DFT results

According to DFT (PBEsol), gallium arsenide (R-3m) has a volume of the unit cell (hexagonal axes) of 276.3 Å³ and a number of atoms in the cell of 12.